Calculated properties

monoclinic SiAs, at 300 K by r2SCAN+rVV10 -> lattice thermal conductivity κL in the a direction 7.2 W/mK, lattice thermal conductivity along [010] 56 W/mK, lattice thermal conductivity along the c axis 10 W/mK
(NH4)2SrFe(CN)6 (No. 14), holes by r2SCAN+SOC (remark: The holes are so heavy that they may hop rather than move in bands, which the calculation assumes) -> Seebeck coefficient at 300 K and a carrier concentration of 1e+18 cm⁻³ 769 μV/K, Seebeck coefficient at 300 K and a carrier concentration of 1e+19 cm⁻³ 571 μV/K, Seebeck coefficient at 300 K and a carrier concentration of 1e+20 cm⁻³ 372 μV/K, Seebeck coefficient at 300 K and a carrier concentration of 1e+21 cm⁻³ 172 μV/K
Hf33.33O66.67 glass, point defect O_{i} by DFT-HSE06 (remark: this method missed its lab check; a learned potential made the glass) -> standard deviation of the site distribution of vertical levels for the +1 to 0 transition, referenced to the valence band top 0.51 eV, standard deviation of the site distribution of vertical levels for the -1 to -2 transition, referenced to the valence band top 0.29 eV, standard deviation of the site distribution of vertical levels for the -2 to -1 transition, referenced to the valence band top 0.12 eV
CuAu5Zn8 (No. 82) by DFT-r2SCAN -> intraband plasma frequency 5.67 eV, Fermi velocity vF (rms) 8.25 ×10⁵ m/s, electrical resistivity times electron MFP 13.6 ×10⁻¹⁶ Ω m², plasma frequency along the direction where it is lowest 5.44 eV, plasma frequency along the direction where it is highest 6.10 eV, best-axis ρλ 11.6 ×10⁻¹⁶ Ω m²
Fe6InGe (No. 123) by PET-OMat-S (machine-learned potential) -> average volume per atom 13 Å³ per atom
La2CuAlO6(10-10) slab (No. 155) by DFT-r2SCAN -> E_surf 1.5 J/m^2
Rb(NH3)2I (No. 15) by r2SCAN+rVV10 shifted to the HSE06 gap -> long-wavelength refractive index 1.65, ε_inf 2.74, refractive index at 589 nm 1.68, zero-frequency electronic birefringence Δn(0) 0.040, birefringence at 589 nm 0.045, Abbe value 31
C6H6N4O3Pb (No. 2), electrons by HSE06+SOC (remark: The electrons are so heavy that they may hop rather than move in bands, which the calculation assumes) -> Seebeck coefficient at 900 K and a carrier concentration of 1e+18 cm⁻³ -761 μV/K, Seebeck coefficient at 900 K and a carrier concentration of 1e+19 cm⁻³ -562 μV/K, Seebeck coefficient at 900 K and a carrier concentration of 1e+20 cm⁻³ -363 μV/K, Seebeck coefficient at 900 K and a carrier concentration of 1e+21 cm⁻³ -151 μV/K
hexagonal NbN(10-10) grown on Er(0001), fit 3 by r2SCAN+rVV10 -> work of separation 3.92 J/m^2, shortest interfacial contact distance 2.17 Å, V_CPD 2.03 eV
Hf5Si3N (No. 193) by DFT-r2SCAN -> ΔHf -1.1 eV atom⁻¹
Se in place of N at the interface of Pd(001) on GaN(0001), 0.71×10¹⁴ per cm² by DFT-r2SCAN (remark: an idealized interface; this method failed its lab check on Si and Ge) -> ΔSBH for electrons (doped − undoped) -0.08 eV
Cs3RbK4I8 (No. 166) by r2SCAN+rVV10 -> hull distance 23 meV per atom, energy of cohesion 2.87 eV atom⁻¹, density ρ 3.54 g/cm^3, ΔEf with SOC -1.700 eV atom⁻¹
Y3Mg3RhCuGa (No. 174) by DFT-r2SCAN -> Y 4d PDOS at EF (states/eV/Y atom) 1.22, Rh 4d PDOS at EF (states/eV/Rh atom) 0.28, Cu 3d PDOS at EF (states/eV/Cu atom) 0.080, Ga 4s PDOS at EF (states/eV/Ga atom) 0.026, Ga 4p PDOS at EF (states/eV/Ga atom) 0.57
V2O3(SO4)2 (P21/c) by DFT-r2SCAN (remark: with most of the surface rearranged) -> elongation of the Wulff shape 1.14, Wulff shape flatness 1.07, percentage area of the main crystallographic form in the equilibrium habit 27 %, Wulff-shape surface energy Σγ_hkl A_hkl/ΣA_hkl 0.33 J/m^2, formation energy of a 5 nm nanoparticle -1.823 eV atom⁻¹, sphericity of the Wulff shape 0.92
Cr3AlB4 (No. 47) by r2SCAN+SOC -> MAE/V 0.079 MJ/m³, MAE 0.012 meV per magnetic atom
alpha-quartz SiO2 (P3221), Hf on Si's site next to a vacancy of Si by DFT-HSE06 (remark: a lower state of Hf_Si–v_Si(+1) may be missing; Hf_Si–v_Si can rearrange into a lower defect) -> (0/1+) thermodynamic transition level above the valence band edge 1.00 eV, (0/1+) thermodynamic transition level below the conduction band edge 6.79 eV
KEuPd4 (No. 216) by DFT-r2SCAN -> real dielectric function ε1(633 nm) -2.0, dielectric loss factor ε″ at 633 nm wavelength 16
YNbSi (No. 139) by DFT-r2SCAN -> electric field gradient Vzz at Y -2.54 ×10²¹ V/m², asymmetry parameter of the electric field gradient at Y 0.00, electric field gradient Vzz at Nb 2.94 ×10²¹ V/m², asymmetry parameter of the electric field gradient at Nb 0.23, absolute value of the nuclear quadrupole coupling constant of niobium 22.7 MHz, highest nuclear quadrupole resonance frequency of niobium 3.77 MHz
Ag2AuGeS4 (No. 121) by DFT-r2SCAN -> elastic modulus c11 80.6 GPa, elastic modulus c12 62.9 GPa, elastic modulus c13 58.8 GPa, elastic modulus c33 79.9 GPa, elastic modulus c44 20.8 GPa, elastic modulus c66 31.9 GPa
V4ZnSnC2 (No. 187) by DFT-r2SCAN -> V 3d PDOS at EF (states/eV/V atom) 0.70, Zn 3d PDOS at EF (states/eV/Zn atom) 0.014, Sn 5s PDOS at EF (states/eV/Sn atom) 0.022, Sn 5p PDOS at EF (states/eV/Sn atom) 0.17, C 2p PDOS at EF (states/eV/C atom) 0.047
NiPdSi2(111) slab (No. 26), no spin by DFT-r2SCAN -> E_surf 1.5 J/m^2
KRbCu2C4 (No. 123), 1 + 1 superlattice by DFT-HSE06 (remark: doubtful) -> electron effective mass m* 0.66 m₀
Th4OsRhTe2 (No. 10) by r2SCAN+rVV10 -> bare Drude plasma energy 3.05 eV, lowest bare plasma energy over all polarisations 1.75 eV, first (lowest) plasmon energy 14.47 eV, absorptance averaged over the solar spectrum in the opaque limit 53 %, visible light transmittance of a 10 nm film 33 %, width of the energy range where the principal components of Re ε differ in sign 0.00 eV
Bi2CmO4At (No. 123) by DFT-r2SCAN -> absolute local spin moment on curium including SOC 6.33 Bohr magnetons